First-principles data

Task: estimate the r²SCAN+rVV10 result for C7H7IN2O3 (P-1).
Answer: C24 3.7 GPa, C25 0.2 GPa, C26 -9.3 GPa, C34 -1.4 GPa, C35 15.0 GPa and C36 -5.3 GPa

Task: estimate the r²SCAN+rVV10 result for Hf4BTe5 (C2/m).
Answer: average volume per atom 24.8 Å^3/atom

Q: What does HSE give for Bi vacancy in SrBi2O6 (P-31m)?
A: The (+3/+2) level relative to the valence band maximum is 1.02 eV and the (+3/+2) level's depth below the conduction band minimum is 1.75 eV.

Q: What does r²SCAN with HSE06 band edges give for a Se vacancy (V_Se) in Zn5Se4S (R3m) (lattice site 3a (0 0 0.95), growth environment most favourable for its incorporation) (remark: further charges may be stable)?
A: The defect formation energy at the valence band maximum (q = +2) is -0.44 eV, the defect formation energy at the valence band maximum (q = +1) is 1.29 eV, the defect formation energy at the valence band maximum (q = 0) is 2.12 eV, the defect formation energy at the valence band maximum (q = -1) is 4.43 eV and the defect formation energy at the valence band maximum (q = -2) is 6.56 eV.